Calculated properties

| compound | space group | system | functional | remark | result |
|---|---|---|---|---|---|
| AgCu3In4Te8 | P1 | - | r²SCAN | - | hole Fröhlich polaron binding energy 5 meV; electron Fröhlich polaron binding energy 2 meV |
| CrMo | Fd-3m | on the lattice of VMo | WC | - | highest spin moment of any atom 0.000 μB |
| Cu2CdO4 | I41/a | - | GGA-PBEsol | - | formation enthalpy -0.76 eV atom⁻¹ |
| Sn3Pb6Si5 | R3m | - | GGA-PBEsol | - | near-Fermi-level density of states (DOS, window half-width ≈ 0.4 eV) 0.266 states/eV per atom |
| elpasolite Cs2KCrF6 | - | - | r²SCAN | - | modulus of rigidity 21 GPa; elastic modulus 53 GPa |
| La3Pt4In2Ge2 | P-3m1 | - | r²SCAN | - | magnitude of CQ(Ge) 18.7 MHz; frequency of the uppermost Ge NQR line 3.11 MHz |
| Cd2AsCl | Pmma | - | r2SCAN+rVV10 | - | first-neighbor distance r(Cd–As) 2.52 Å; first-neighbor distance r(Cd–Cl) 2.64 Å |
| IrCuGa4 | P4/mmm | - | OFR2 | - | calculated VBM–CBM gap 0.00 eV |
| LaCoH6 | R-3m | -1.5% biaxial strain in the (0001) plane | r²SCAN | - | calculated VBM–CBM gap 2.14 eV |
| CaAgCrF6 | P-31c | - | r2SCAN+U | - | C11 105 GPa; C12 70.2 GPa; C13 37.3 GPa; C33 37.1 GPa; C44 14.0 GPa; C15 3.8 GPa |
| TbIrGe2 | Immm | - | r²SCAN | - | interband imaginary permittivity ε″ at 3 eV 14; interband imaginary permittivity ε″ at 5 eV 11 |
| Ga2AlAsSe3 | Cm | - | r²SCAN | - | average electron effective mass 0.13 m_e |
| Na3PTe4 | I-43m | - | r2SCAN+rVV10 | - | electric field gradient asymmetry η at the tellurium nucleus 0.00 |
| Ni3Zn | P4/mmm | - | PBEsol+DMFT | - | largest persistent d-electron local moment in the paramagnet 0.291 μB; largest instantaneous d-electron local moment 1.030 μB; ratio of the quasiparticle effective mass to the band mass 1.987 |
| La2Mg12In7 | P-3 | - | r²SCAN | - | C11 64.6 GPa; C12 39.9 GPa; C13 32.2 GPa; C33 70.5 GPa; C44 21.5 GPa; C14 -9.0 GPa |
| Zr5Sn3S | P63/mcm | - | r²SCAN | metallic, and in good metals electrons carry most of the heat | Pugh's ductility index (B/G) 1.60; longitudinal sound velocity 5.48 km s⁻¹; shear wave velocity 3.20 km s⁻¹; Debye velocity 3.55 km s⁻¹; Debye temperature (ΘD) 382 K; κ_min 0.87 W/m·K |
| CsRbGd2O4 | P-6m2 | - | r²SCAN | - | magnetic moment 0.00 μ_B/atom |
| LaMg9Zn3 | C2/m | - | r²SCAN | - | average Bader charge of La 1.02 e; average Bader charge of Mg 1.03 e; average Bader charge of Zn -3.23 e |
| ZnIn2TiO6 | R3 | - | r²SCAN | - | largest linear electro-optic coefficient 15.1 pm/V; largest EO figure of merit n³r 143 pm/V; largest electro-optic n³r normalised to the permittivity along the field 5.35 pm/V |
| NaPO3NH3 (sodium hydrogen phosphoramidate) | P63 | - | r²SCAN | - | highest thickness-shear piezoelectric coupling K² 6.4 %; maximum e31,f of a clamped film 0.04 C m⁻²; highest piezoelectric harvester figure of merit 0.03 GPa |
| Lu2Ge2O7 | P41212 | (001) surface | r²SCAN | may be polar | surface energy γ 1.58 J/m² |
| Sc2ZrN2 | P-3m1 | - | r²SCAN | - | electrical resistivity of a square nanowire 8 nm wide at 300 K (r2SCAN) 29.2 μΩ cm |
| KNdPdO3 | C2/m | - | r²SCAN | - | conduction band edge slope dE_c/dT at 300 K with fixed lattice parameters -0.15 meV/K; zero-point shift ΔE_CBM excluding lattice expansion -125 meV; CBM renormalization at 300 K without thermal expansion -148 meV |
| In4Te7Se3 | Pm | - | r2SCAN+rVV10 with the gap of HSE06, with independent particles | - | largest principal refractive index at 1550 nm 3.95 |